Computed values

DFT (r2SCAN) run on Sc₂HfRu₃ in P3̄m1, trigonal finished: elastic constant (C11) = 268 GPa, elastic constant (C12) = 116 GPa, elastic constant (C13) = 132 GPa, elastic constant (C33) = 252 GPa, elastic constant (C44) = 90.2 GPa, elastic constant (C14) = -23.0 GPa
DFT (r2SCAN) run on YIr₂P in I4₁/amd, tetragonal finished: elastic constant (C11) = 269 GPa, elastic constant (C12) = 168 GPa, elastic constant (C13) = 141 GPa, elastic constant (C33) = 360 GPa, elastic constant (C44) = 69.4 GPa, elastic constant (C66) = 124 GPa